| Formula | Space group | Theory | Result |
|---|---|---|---|
| CoGeO₆Rh₂ | #146 | r2SCAN+U | conventional cell volume (hexagonal axes) 306.9 Å³; number of atoms in the cell 30; volume per atom 10.23 Å³ |
| V2W | P-3m1 | HSE06 | volume of the unit cell (3 atoms) 41.97 Å³; volume per atom 13.99 Å³ |